Computed values

Hg2PdTl2Cl8 (C2/m) was studied in rVV10, where its conventional cell volume (26 atoms) equals 698.1 Å³. C9H13ClO4 (P21) was studied in r2SCAN+rVV10, where its volume of the unit cell equals 489.2 Å³ and its number of formula units Z equals 2. Within rev-vdW-DF2, rubidium monoxide (Rb2O) (P-3m1) is found to have a cell volume V of 90.09 Å³ and a number of atoms in the cell of 3. Within PBE, TiHf2N3 (I4/mmm) is found to have a unit cell volume of 133.3 Å³ and a number of atoms in the cell of 12. Sc2Lu2As3P (I4/mmm) was studied in PET-MAD-S 1.6 (machine-learned potential), where its volume of the unit cell (16 atoms) equals 339.4 Å³ and its volume per atom equals 21.21 Å³. Ca3GeO5 (P-43m) was studied in AM05, where its unit-cell volume (Z = 1) equals 129.3 Å³ and its volume per atom equals 14.37 Å³. Within r2SCAN, Fe7GaAl4 (P-3m1) is found to have a unit cell volume (Z = 1) of 150.6 Å³. GeSiSe3 (P2_1/c) was studied in r2SCAN+D4, where its cell volume V equals 515.6 Å³ and its number of formula units Z equals 4. Within r2SCAN, cubic antiperovskite lithium oxybromide is found to have a unit cell volume of 61.75 Å³, a number of formula units Z of 1 and a volume per atom of 12.35 Å³. Within r2SCAN, Ca2MgZn4Ge3 (P-4m2) is found to have a unit-cell volume (Z = 1) of 192.9 Å³. PdNiCuO4 (Imma) was studied in r2SCAN+U, where its conventional cell volume (28 atoms) equals 296.2 Å³ and its volume per atom equals 10.58 Å³. Within r2SCAN, Ga5Rh2Ba (C2/m) is found to have a unit-cell volume (16 atoms) of 317.9 Å³. Within r2SCAN+rVV10, vacancy-ordered double perovskite cesium tin(IV) chloride is found to have a cell volume (Z = 4) of 1088 Å³. PbSiGe3C5 (R3m) was studied in PET-OMat-S (machine-learned potential), where its unit cell volume (hexagonal axes, 30 atoms) equals 391.8 Å³ and its volume per atom equals 13.06 Å³. Cr3Hf2Si (P6_3/mmc) was studied in PBE, where its unit cell volume equals 177.5 Å³ and its number of formula units Z equals 2. Zr2ScSi3 (Cmcm) was studied in PBE, where its volume of the conventional unit cell (Z = 4) equals 427.4 Å³.